* monoclinic Bi2Se3 (P21/m, monoclinic): r2SCAN+rVV10 vibrational entropy (50 K) 46.5 J/(mol K), vibrational entropy (100 K) 106.0 J/(mol K), vibrational entropy (200 K) 184.0 J/(mol K), vibrational entropy (298 K) 232.0 J/(mol K), vibrational entropy (600 K) 318.0 J/(mol K), vibrational entropy (1000 K) 381.5 J/(mol K); vs measured: Bi2Se3 (R-3m): standard entropy 239.7 J/(mol K) (298 K)
* tetragonal Al2NaRbSi2 (P4mm, tetragonal): DFT-r2SCAN energy above hull 14 meV/atom, cohesive energy 3.17 eV/atom, states at Fermi level 0.16 per eV per atom, unenhanced Sommerfeld coefficient 2.28 mJ/(mol K²), density 2.40 g/cm³
* YNiPdIn (F-43m): DFT-r2SCAN energy above hull 103 meV/atom, cohesive energy 4.41 eV/atom, states at Fermi level 0.55 per eV per atom, unenhanced Sommerfeld coefficient 5.20 mJ/(mol K²), density 8.44 g/cm³
* RuIr2Te6 (C2/m): DFT-r2SCAN energy above hull 16 meV/atom, cohesive energy 4.14 eV/atom, states at Fermi level 0.14 per eV per atom, unenhanced Sommerfeld coefficient 3.06 mJ/(mol K²), density 9.61 g/cm³, formation energy with spin-orbit coupling -0.332 eV/atom
* orthorhombic F3Ga (Cmcm, orthorhombic): DFT-r2SCAN vibrational entropy (50 K) 4.8 J/(mol K), vibrational entropy (100 K) 20.4 J/(mol K), vibrational entropy (200 K) 56.0 J/(mol K), vibrational entropy (298 K) 85.2 J/(mol K), vibrational entropy (600 K) 147.2 J/(mol K), vibrational entropy (1000 K) 196.4 J/(mol K); vs measured: F3Ga (R-3c): standard entropy 96 J/(mol K) (298.15 K)
* NiSiO3 (C2/c): r2SCAN+U vibrational entropy (50 K) 3.5 J/(mol K), vibrational entropy (100 K) 16.0 J/(mol K), vibrational entropy (200 K) 47.5 J/(mol K), vibrational entropy (298 K) 77.0 J/(mol K), vibrational entropy (600 K) 145.0 J/(mol K), vibrational entropy (1000 K) 203.5 J/(mol K)
* Rh4CuAl3 (R-3m): DFT-r2SCAN energy above hull 0.0 meV/atom, cohesive energy 5.47 eV/atom, states at Fermi level 0.34 per eV per atom, unenhanced Sommerfeld coefficient 6.40 mJ/(mol K²), density 8.85 g/cm³
* tetragonal O4PtRb4 (I4/m, tetragonal): DFT-r2SCAN energy above hull 9 meV/atom, cohesive energy 3.44 eV/atom, states at Fermi level 0.47 per eV per atom, unenhanced Sommerfeld coefficient 9.90 mJ/(mol K²), density 5.36 g/cm³, formation energy with spin-orbit coupling -1.224 eV/atom